Formula	Symmetry	Method	Splitting of the top two valence bands [eV]
PbNdInCl6	P-31c	r2SCAN+rVV10	0.00